crystal  symmetry  functional  theoretical band gap [eV]
TiIrZnAl  F-43m  PBEsol  0.32